First-principles data

r2SCAN+rVV10 run on rhombohedral Ba₈Sb₃AsI₄ (R-3m, no. 166) finished: cell volume V (hexagonal axes, Z = 3) = 2124 Å³
r2SCAN meta-GGA run on rhombohedral vanadium platinum carbide V₂PtC (R-3m, no. 166) finished: cell volume V (hexagonal axes) = 140.9 Å³, number of atoms in the cell = 12
r2SCAN meta-GGA run on tetragonal Mg₂SiGeBi₄ (I-4, no. 82) finished: cell volume V = 540.5 Å³, number of formula units Z = 2
DFT (PBEsol) run on gallium nitride GaN finished: cell volume V = 46.08 Å³, number of atoms in the cell = 4
r2SCAN meta-GGA run on monoclinic Hg₂SO₄ (P2/c, no. 13) finished: cell volume V (14 atoms) = 236.7 Å³, volume per atom = 16.91 Å³
vdW-DF-C09 run on tetragonal silver scandium indium sulfide Ag₂ScInS₄ (I-4, no. 82) finished: cell volume V (16 atoms) = 384.1 Å³, volume per atom = 24.01 Å³
HSE06 hybrid DFT run on YFeB2O6 (R-3) (remark: not the ground state) finished: cell volume V (hexagonal axes, 30 atoms) = 310.4 Å³
r2SCAN meta-GGA run on FeB-type TiSi (Pnma, no. 62) finished: cell volume V (8 atoms) = 118.1 Å³
r2SCAN meta-GGA run on orthorhombic palladium telluride Pd₅Te (Cmmm, no. 65) finished: cell volume V (Z = 2) = 192.0 Å³, volume per atom = 16.00 Å³
r2SCAN+rVV10 run on hexagonal BeWO₄N₂ (P6₃mc, no. 186) finished: cell volume V = 238.2 Å³, number of atoms in the cell = 16
r2SCAN+rVV10 run on hexagonal tungsten molybdenum sulfide W₃MoS₈ (P-6m2, no. 187) finished: cell volume V = 217.3 Å³, number of formula units Z = 1
r2SCAN+rVV10 run on cubic intermetallic IrPdZnGa (F-43m, no. 216) finished: cell volume V = 219.5 Å³, number of formula units Z = 4, volume per atom = 13.72 Å³